La$_{5}$ZnPb$_{3}$ in P6$_{3}$/mcm; r²SCAN; average Bader charge of La: 1.22 e; average Bader charge of Zn: -0.82 e; average Bader charge of Pb: -1.76 e
BaMoO$_{3}$(SeO$_{3}$) in P2$_{1}$/c, vanadium substitutional on molybdenum; r²SCAN with HSE06 band edges; transition level ε(3+/+) measured from the VBM: 1.11 eV; transition level ε(3+/+) measured down from the CBM: 3.31 eV; transition level ε(+/−) measured from the VBM: 1.82 eV; transition level ε(+/−) measured down from the CBM: 2.60 eV
M'-GdTaO$_{4}$(001) with a cubic AlP(110) overlayer; r²SCAN+rVV10 with HSE06 band edges (remark: 4f levels left out); valence band lineup (AlP measured from GdTaO$_{4}$): 3.23 eV; conduction band lineup (AlP measured from GdTaO$_{4}$): -0.10 eV
MgCd7Te8 in F-43m, In on Cd's site, site 4b at 0.5 0.5 0.5, in the growth that favours it most; r²SCAN+rVV10 with HSE06 band edges; formation energy E$_{f}$ of the defect with charge +1 for a Fermi level at the top of the valence band: -0.88 eV; formation energy E$_{f}$ of the defect with charge 0 for a Fermi level at the top of the valence band: 0.86 eV; formation energy E$_{f}$ of the defect with charge -1 for a Fermi level at the top of the valence band: 2.65 eV
LaSc$_{0.25}$Al$_{0.75}$O$_{3}$/NaTaO$_{3}$ heterojunction, coherently strained to (001)-oriented SrTiO$_{3}$; a dielectric-dependent hybrid with spin–orbit coupling; valence band lineup (LaSc0.25Al0.75O3 measured from NaTaO3): 0.270 eV; theoretical band gap E$_{g}$ of LaSc0.25Al0.75O3: 6.115 eV; theoretical band gap E$_{g}$ of NaTaO$_{3}$: 4.452 eV
CuHg2AlS4 in I-4, Mg on Al's site, in the growth that favours it most; r²SCAN with HSE06 band edges; formation energy E$_{f}$ of the defect with charge +1 for a Fermi level at the top of the valence band: 1.38 eV; formation energy E$_{f}$ of the defect with charge 0 for a Fermi level at the top of the valence band: 1.16 eV; formation energy E$_{f}$ of the defect with charge -1 for a Fermi level at the top of the valence band: 1.24 eV
La$_{2}$Fe$_{5}$C$_{4}$ in Fmmm; r²SCAN; density of states at the Fermi energy: 0.56 per eV per atom
YPtAs in P6$_{3}$/mmc; PBEsol with spin–orbit coupling; a-axis resistivity at 300 K: 57 μΩ-cm; resistivity ρ$_{c}$ at T = 300 K: 43 μΩ-cm
Ni3S4 in Fd-3m; RPBE; net spin moment: 0.00 μ_B/atom
SrZn$_{2}$InGe in I4mm; r²SCAN; modulus of elasticity in shear: 32.4 GPa; Young modulus: 81.4 GPa; ν: 0.26; volumetric mass density: 6.11 g/cc; K: 55.4 GPa; universal anisotropy: 0.01
BaMo$_{2}$O$_{4}$(PO$_{4}$)$_{2}$ in P2$_{1}$/c; r²SCAN; bulk elastic modulus: 63 GPa
ZnN$_{6}$ in C2; GGA-PBEsol; hole effective mass m$_{h}$* harmonically averaged over directions: 1.768 m₀
Nb2Pd3Se8 in Pbam, Cr on Nb's site, in the growth that favours it most; r²SCAN with HSE06 band edges; formation energy E$_{f}$ of the defect with charge +1 for a Fermi level at the top of the valence band: 0.98 eV; formation energy E$_{f}$ of the defect with charge 0 for a Fermi level at the top of the valence band: 0.86 eV; formation energy E$_{f}$ of the defect with charge -1 for a Fermi level at the top of the valence band: 1.71 eV
Ca$_{3}$Pt$_{2}$In$_{2}$ in Pbcm; r²SCAN; density of states at the Fermi energy including spin-orbit interaction: 0.34 per eV per atom
CsYMo$_{2}$O$_{8}$ in P2/c; r²SCAN; E$_{f}$: -2.65 eV/atom
SrC$_{6}$ in Pm$\bar{3}$m; PET-OMat-S (machine-learned potential); E$_{f}$: 1.83 eV/atom